First-principles data

GGA-PBEsol predicts that PbFe2Cl6 (space group P-31m) has a volume of the unit cell (9 atoms) of 211.6 Å³.
r²SCAN predicts that Pr6Pd13Zn4 (space group Im-3m) has a unit cell volume (46 atoms) of 899.8 Å³.
r²SCAN+U gives Li2CuFeO4 (space group P2/c) a volume of the unit cell (Z = 2) of 144.2 Å³ and a volume per atom of 9.010 Å³.
PET-OMat-S (machine-learned potential) gives AlNb2Mo (space group Immm) a unit cell volume of 137.1 Å³ and a number of formula units Z of 2.
SevenNet-l3i5 (machine-learned potential) gives magnesium metaniobate (MgNb2O6) (space group P-42_1m) a unit cell volume (Z = 2) of 216.6 Å³.
r²SCAN+SOC gives YbHgSn (space group P6_3mc) a cell volume (Z = 2) of 152.4 Å³.
rev-vdW-DF2 gives Ge4Sb2S7 (space group R-3m) a unit cell volume (hexagonal axes) of 841.9 Å³, a number of atoms in the cell of 39 and a volume per atom of 21.59 Å³.
r²SCAN gives Pr2O2Te (space group I4/mmm) a cell volume (10 atoms) of 219.3 Å³.
vdW-DF3-opt2 gives Ti2CSi (space group Pmc2_1) a unit-cell volume (8 atoms) of 94.34 Å³.
GGA-PBEsol predicts that Ga5BAs6 (space group P3m1) has a volume of the conventional unit cell of 257.8 Å³, a number of formula units Z of 1 and a volume per atom of 21.48 Å³.
GGA-PBE predicts that Dy6Mn7Al16 (space group I4/mmm) has a unit cell volume (Z = 2) of 1024 Å³.
LDA predicts that SnBr2 (space group P-3m1) has a unit cell volume (Z = 1) of 94.40 Å³.
r²SCAN+U predicts that Y2MnFeO6 (space group P21/c) has a conventional cell volume of 226.4 Å³ and a number of atoms in the cell of 20.
r²SCAN gives MgNi2Cu3 (space group P6/mmm) a volume of the unit cell (Z = 1) of 77.94 Å³.
r²SCAN+D3(BJ) predicts that ReMo2S3Se2Te (space group Cm) has a conventional cell volume (Z = 2) of 360.6 Å³.
HSEsol predicts that HfIBr2 (space group Amm2) has a unit-cell volume (Z = 4) of 574.9 Å³ and a volume per atom of 35.93 Å³.
GGA-PBEsol predicts that FeSi-type manganese silicide has a volume of the conventional unit cell of 89.52 Å³ and a number of atoms in the cell of 8.
GGA-PBE gives rocksalt zinc(II) oxide a unit cell volume (Z = 4) of 80.57 Å³ and a volume per atom of 10.07 Å³.
r²SCAN+rVV10 gives Th6Pb2C (space group I4/mmm) a unit cell volume (18 atoms) of 501.5 Å³ and a volume per atom of 27.86 Å³.
SevenNet-l3i5 (machine-learned potential) gives Zn2SSe (space group P4/mmm) a cell volume V of 72.34 Å³ and a number of atoms in the cell of 4.
r²SCAN gives ScRh2Si3 (space group I4/mmm) a conventional cell volume of 381.6 Å³, a number of formula units Z of 4 and a volume per atom of 15.90 Å³.
r²SCAN predicts that Cu3CoAl2O6 (space group C2/m) has a volume of the conventional unit cell of 236.2 Å³ and a number of atoms in the cell of 24.
GGA-PBEsol gives pyrite-type FeTe2 (space group Pa-3) a unit cell volume (Z = 4) of 235.8 Å³ and a volume per atom of 19.65 Å³.
PET-MAD-S 1.6 (machine-learned potential) predicts that Li4GeCS6 (space group Cm) has a unit-cell volume (Z = 2) of 478.9 Å³.
r²SCAN predicts that Ba2Zn3Ag (space group R-3m) has a unit-cell volume (hexagonal axes, 18 atoms) of 455.9 Å³ and a volume per atom of 25.33 Å³.
r²SCAN gives Rh2TaGa (space group Fm-3m) a volume of the conventional unit cell of 238.1 Å³ and a number of formula units Z of 4.
r²SCAN predicts that LiZn7Mo8O32 (space group C2) has a conventional cell volume (96 atoms) of 1044 Å³.
r²SCAN gives Y2Zn16In (space group R3m) a unit cell volume (hexagonal axes) of 906.3 Å³ and a number of atoms in the cell of 57.
r²SCAN gives Zr2Al3 (space group Fdd2) a volume of the unit cell of 744.4 Å³ and a number of formula units Z of 8.
TM predicts that Zr3MoRu2 (space group P4/mmm) has a unit-cell volume (Z = 1) of 105.5 Å³ and a volume per atom of 17.59 Å³.
GGA-PBE gives NiMn2Se4 (space group Fd-3m) (remark: doubtful) a cell volume of 1087 Å³, a number of atoms in the cell of 56 and a volume per atom of 19.42 Å³.
HSE06+D3 predicts that TiSnS3 (space group Pnma) has a unit-cell volume of 401.2 Å³ and a number of formula units Z of 4.